Computed values

Y3Rh7As4 (space group C2/m); r²SCAN; unscreened Drude plasma energy: 2.62 eV; minimum unscreened ħω_p over polarizations: 2.18 eV; energy of the lowest-lying plasmon: 17.02 eV; solar absorptance of an opaque sample: 46 %; visible light transmittance of a 10 nm film: 24 %; spectral width of the hyperbolic regime: 0.00 eV
Im-3m V(100) on Cmcm ZrSi2(010), fit 2; r2SCAN+rVV10; work of interfacial separation: 4.73 J m⁻²; shortest distance across the interface: 2.38 Å; ΔΦ (V relative to ZrSi2): -1.38 eV
Mg4Pd3Cu (space group R-3m); r²SCAN; cell volume per atom: 16 Å3/atom
SrMo2Si2C (space group P4/mmm); r²SCAN; ε″ (interband, 3 eV): 12; ε″ (interband, 5 eV): 8.0